Simulation summary

[DFT (PBE)] Ge1 Mg8 Si3 in Pm-3m (remark: doubtful: it includes the strain energy of another functional's geometry): enthalpy of mixing ΔH_mix from the Fm-3m end members Mg2Si and Mg2Ge = 0.16 meV per atom